{"formula": "LaMg4Zn2", "sg": "Cmmm", "xc": "DFT (r2SCAN)", "width of the photon-energy interval showing hyperbolic behaviour [eV]": 0.00, "chroma C*": 2, "L*": 85, "a* value": -1, "b*": 2, "minimum ħω_p over polarizations [eV]": 4.30}
{"formula": "Tb6Ni2Hg", "sg": "Immm, no. 71", "xc": "DFT (r2SCAN)", "width of the photon-energy interval showing hyperbolic behaviour [eV]": 0.00, "chroma C*": 5, "L*": 79, "a* value": 4, "b*": 4, "minimum ħω_p over polarizations [eV]": 1.51}